Computed values

## wurtzite MgTe in P63mc
WC results
unit-cell volume (Z = 2): 133.4 Å³
volume per atom: 33.35 Å³

## monoclinic AlY2Sc2N5 in C2/m, No. 12
PBEsol results
unit cell volume (Z = 2): 238.9 Å³

## LaAc2Al3 in P63/mmc
r2SCAN results
unit cell volume (Z = 2): 358.4 Å³

## SnGeTe2 in R-3m
r²SCAN+rVV10 results
unit-cell volume (hexagonal axes, 12 atoms): 347.0 Å³